Formula & Space group & Theory & Remark & Result \\
\hline
Mg3Ga2O4 & P21/m & DFT-r2SCAN & - & magnetic moment 0.00 μB/formula unit \\
Mn6Ga2C & Fm-3m & DFT-r2SCAN & - & net magnetic moment 0.00 μB per formula unit \\
marcasite FeTe2 & Pnnm & DFT-PBE & - & magnetic moment 0.00 μB/formula unit \\
NiCu2 & I4/mmm & DFT-r2SCAN & - & net moment per formula unit 0.00 μB \\
Na2Br3Cl & R-3m & DFT-r2SCAN & - & total spin moment per formula unit 0.00 μB \\
BaLa3O4N & Cmc21 & DFT-PBE & - & total magnetic moment 0.00 μB per formula unit \\
CoPtCu5 & Cm & DFT-r2SCAN & another spin order may be lower & total magnetic moment 1.89 μB per formula unit \\
Mg3Ti9O20 & Cm & DFT-r2SCAN & - & net moment per formula unit 2.00 μB \\
MgTaO2N & P21/m & r2SCAN+rVV10 & - & total magnetic moment per formula unit 0.00 μB \\
CuBe2BS4 & Pna21 & DFT-HSE06 & - & magnetic moment 0.00 μB/formula unit \\
MnPd2 & Pnma & DFT (LDA) & - & total spin moment 0.00 μB/formula unit \\
CoRuOsAu2Al4 & Cmcm & DFT-r2SCAN & - & magnetic moment 0.00 μB per formula unit \\